DFT results

| crystal | symmetry | system | method | remark | result |
|---|---|---|---|---|---|
| CaBeSe<sub>2</sub> | I-42d | - | PBEsol | - | volume 21 Å³ per atom |
| CuCd<sub>2</sub>NpO<sub>6</sub> | C2/m | - | r2SCAN | - | electron DOS mass m<sub>de</sub> 4.1 m_0; electron effective density of states (Nc) at room temperature 2.1e+20 cm⁻³; energy of the next same-spin conduction band above the lowest conduction band 0.65 eV; effective mass (holes) 3.9 m_0; density of states effective mass of holes 3.7 m_0; N<sub>v</sub> at room temperature 1.8e+20 cm⁻³ |
| Sc<sub>4</sub>Ag | I4/mmm | - | r2SCAN | - | 450 nm reflectance 43 %; 550 nm reflectance 50 %; 633 nm reflectance 47 %; 650 nm reflectance 48 % |
| Ia-3 Lu2O3(110) on F-43m ZnTe(110) | - | - | r2SCAN+rVV10 with HSE06 band edges | - | band offset VBM(film) − VBM(substrate) -2.41 eV; band offset CBM(film) − CBM(substrate) 1.27 eV |
| YWN3 | P21/m | N vacancy, site 2e at 0.56 0.25 0.66 | r2SCAN with HSE06 band edges | further charges may be stable | (3+/2+) defect level above the top of the valence band 1.48 eV; (3+/2+) defect level below the bottom of the conduction band 0.90 eV; (2+/+) defect level above the top of the valence band 1.59 eV; (2+/+) defect level below the bottom of the conduction band 0.80 eV |
| Th2SnGeTe2 | Pmm2 | - | r2SCAN | - | ΔE<sub>f</sub> -1.1 eV/atom |
| Ba<sub>2</sub>TiGeO<sub>6</sub> | Fm-3m | - | PBEsol | - | lowest optical-branch frequency at the BZ center (negative for an imaginary mode) 139.7 cm-1; direction-averaged optical dielectric constant 5.661; long-wavelength refractive index n<sub>∞</sub> averaged over polarisation directions 2.379; birefringence n<sub>∥</sub> − n<sub>⊥</sub> relative to the optic axis 0.000 |
| RbAuI<sub>2</sub>Br | C2/m | - | r2SCAN+rVV10 | - | electron DOS mass m<sub>de</sub> 0.87 m_0; electron effective density of states (Nc) at room temperature 2e+19 cm⁻³; energy difference between the first and second conduction bands 2.46 eV; effective mass (holes) 0.28 m_0; density of states effective mass of holes 0.81 m_0; N<sub>v</sub> at room temperature 1.8e+19 cm⁻³ |
| monoclinic BaBiO<sub>3</sub>(10-1) grown on cubic TiPtGe(110) | - | - | r2SCAN+rVV10 | - | work of separation per unit area 3.41 J/m2; shortest film–substrate distance 1.84 Å; interface dipole potential step ΔV 0.351 eV |
| γ-Zn3(PO4)2 | P21/c | holes | r2SCAN + spin-orbit coupling | - | Seebeck coefficient α for a doping density of 1e+18/cm³ at 600 K 741 μV/K; Seebeck coefficient α for a doping density of 1e+19/cm³ at 600 K 542 μV/K; Seebeck coefficient α for a doping density of 1e+20/cm³ at 600 K 346 μV/K; Seebeck coefficient α for a doping density of 1e+21/cm³ at 600 K 159 μV/K |
| Pd<sub>2</sub>AuZn<sub>3</sub> | P4/mmm | +1% biaxial strain parallel to (001) | PBEsol | - | lowest optical-branch frequency at the BZ center (negative for an imaginary mode) 63.22 cm-1 |
| CuZn<sub>5</sub> | P-62m | - | r2SCAN | - | electric field gradient V<sub>zz</sub> at Cu 0.08 ×10²¹ V/m²; (V<sub>xx</sub> − V<sub>yy</sub>)/V<sub>zz</sub> at the Cu site 0.00; modulus of the copper nuclear quadrupole coupling e²Qq/h 0.403 MHz; highest nuclear quadrupole resonance frequency of copper 0.201 MHz |